Simulation summary

At the DFT (r2SCAN) level, Mg4In3Ga3 (space group I-43d) shows a minimum Mg–Ga interatomic distance of 2.79 Å and a minimum In–Ga interatomic distance of 2.93 Å.

At the DFT (r2SCAN) level, V4ZnC2Sb (space group P-6m2) shows a minimum V–C interatomic distance of 2.03 Å, a minimum V–Zn interatomic distance of 2.75 Å and a minimum V–Sb interatomic distance of 2.80 Å.

At the DFT (r2SCAN) level, PdCu2Au (space group P4/mmm) shows a minimum Cu–Au interatomic distance of 2.65 Å and a minimum Pd–Cu interatomic distance of 2.65 Å.

According to r2SCAN+rVV10, C6H10Cl2N2 (space group P-1) has a minimum H–N interatomic distance of 1.04 Å, a minimum C–H interatomic distance of 1.08 Å, a minimum C–C interatomic distance of 1.38 Å and a minimum H–Cl interatomic distance of 2.06 Å.

At the DFT (r2SCAN) level, LaNiPdSnSb (space group P4/nmm) shows a minimum Ni–Sb interatomic distance of 2.48 Å, a minimum Ni–Sn interatomic distance of 2.58 Å, a minimum Pd–Sb interatomic distance of 2.70 Å and a minimum La–Sb interatomic distance of 3.37 Å.

At the r2SCAN+rVV10 level, LiBa3US6 (space group R-3c) shows a minimum U–S interatomic distance of 2.61 Å, a minimum Li–S interatomic distance of 2.85 Å and a minimum Ba–S interatomic distance of 3.15 Å.

At the DFT (r2SCAN) level, NbV2Rh (space group Ama2) shows a minimum Nb–V interatomic distance of 2.43 Å, a minimum V–V interatomic distance of 2.44 Å and a minimum V–Rh interatomic distance of 2.69 Å.

According to DFT (r2SCAN), Mg2Ta2FeCoIr2 (space group P-4m2) has a minimum Ta–Fe interatomic distance of 2.66 Å, a minimum Ta–Ir interatomic distance of 2.66 Å, a minimum Mg–Co interatomic distance of 2.67 Å and a minimum Mg–Ir interatomic distance of 2.67 Å.

At the DFT (r2SCAN) level, Y3RhIn3Sn2 (space group P-62m) shows a minimum Rh–In interatomic distance of 2.82 Å, a minimum In–Sn interatomic distance of 2.95 Å and a minimum Y–Rh interatomic distance of 2.95 Å.

According to DFT (r2SCAN), NaPmCr2O8 (space group I-4m2) has a minimum Cr–O interatomic distance of 1.64 Å, a minimum Pm–O interatomic distance of 2.39 Å and a minimum Na–O interatomic distance of 2.41 Å.

According to DFT (r2SCAN), LaZnGa3 (space group I-4m2) has a minimum Ga–Ga interatomic distance of 2.48 Å, a minimum Zn–Ga interatomic distance of 2.57 Å and a minimum La–Ga interatomic distance of 3.32 Å.

At the DFT (r2SCAN) level, Hf3Ti2Zn3 (space group Immm) shows a minimum Ti–Zn interatomic distance of 2.73 Å and a minimum Hf–Zn interatomic distance of 2.82 Å.